Task: estimate the WC result for CuAu-ordered Ga₂PAs [P4̄m2].
Answer: volume of the conventional unit cell 87.07 Å³ and number of formula units Z 1

Task: estimate the DFT (LDA) result for Sr₂SeTe [P4/mmm].
Answer: volume of the conventional unit cell 128.3 Å³ and number of formula units Z 1

Task: estimate the DFT (r2SCAN) result for IrZrP2 [P4/nmm].
Answer: volume of the conventional unit cell 127.9 Å³ and number of atoms in the cell 8

Q: What does r2SCAN+rVV10 give for Sb₂Se₃ (antimony(III) selenide) [P2₁/m]?
A: The volume of the conventional unit cell (Z = 2) is 285.9 Å³ and the volume per atom is 28.59 Å³.

Task: estimate the MACE-MPA-0+D3(BJ) (machine-learned potential) result for C18H10Cl2O2Se2 [P-1].
Answer: volume of the conventional unit cell 407.9 Å³, number of formula units Z 1 and volume per atom 12.00 Å³

Task: estimate the DFT-PBEsol result for SrAg₂GeS₄ [Pmn2₁].
Answer: volume of the conventional unit cell 375.5 Å³ and number of formula units Z 2

Task: estimate the DFT (r2SCAN) result for rock-salt TaC [Fm-3m].
Answer: volume of the conventional unit cell 88.89 Å³ and number of formula units Z 4

Task: estimate the PET-OMat-S (machine-learned potential) result for GaAlB₂N₄ [Pm].
Answer: volume of the conventional unit cell 68.64 Å³, number of atoms in the cell 8 and volume per atom 8.580 Å³

Q: What does DFT-PBEsol give for Ti₂CuZn [Cmmm]?
A: The volume of the conventional unit cell (8 atoms) is 115.9 Å³.

Task: estimate the PBEsol+D3(BJ) result for MgO [R3m].
Answer: volume of the conventional unit cell (hexagonal axes) 287.4 Å³ and number of formula units Z 12

Q: What does GFN1-xTB (tight binding) give for Pb7ZnTe8 [Pmmm]?
A: The volume of the conventional unit cell is 473.5 Å³ and the number of formula units Z is 1.

Q: What does DFT-PBEsol give for Fr₃HCl₂ [P3̄m1]?
A: The volume of the conventional unit cell is 240.6 Å³ and the number of formula units Z is 1.

Task: estimate the DFT-PBEsol result for TlMo₃Te₃ [P6₃/m].
Answer: volume of the conventional unit cell 350.6 Å³ and number of atoms in the cell 14

Q: What does PET-OMAD-S (machine-learned potential) give for InGa3PNBi2 [Pmm2]?
A: The volume of the conventional unit cell (Z = 1) is 184.1 Å³.

Q: What does DFT-PBEsol give for SrCaSbI [P4/mmm]?
A: The volume of the conventional unit cell is 137.9 Å³ and the number of atoms in the cell is 4.

Q: What does DFT (r2SCAN) give for V₃Ni₉Cu₂ [Cmmm]?
A: The volume of the conventional unit cell is 307.2 Å³ and the number of formula units Z is 2.